Calculated properties

| Formula | Space group | Method | Remark | Net magnetic moment [μB per formula unit] |
|---|---|---|---|---|
| Ni8AgAu | P2/m | DFT (PBEsol) | another spin order may be lower | 4.85 |
| Nb2FeGa3 | P63/mmc, hexagonal | DFT (r2SCAN) | other calculations of this phase find no net moment | 2.22 |
| Tb2MgS4 | C2/m, monoclinic | r2SCAN+rVV10 | 4f moments left out | 0.00 |
| Li2BaCdAs2 | Pmc21, orthorhombic | DFT (r2SCAN) | - | 0.00 |